We ran HSE06 hybrid DFT on C replacing Si in a-Al<sub>25</sub>Si<sub>12.5</sub>O<sub>62.5</sub> (mean of the individual site values) (remark: this method failed its lab check; a learned potential made the glass; HSE06 spreads holes too much in silica; the carrier often lies away from the defect) and found that its (0/+1) defect level above the top of the valence band is 0.60 eV and its (0/+1) defect level below the bottom of the conduction band is 5.14 eV. We ran r²SCAN+rVV10 with HSE06 band edges on F replacing I in Nb<sub>3</sub>TeI<sub>7</sub> in P3m1 (Wyckoff 3d, x = 0.83, y = 0.17, z = 0.74) and found that its N<sub>unpaired</sub> (q = +1) is 1 and its N<sub>unpaired</sub> (q = 0) is 0.00.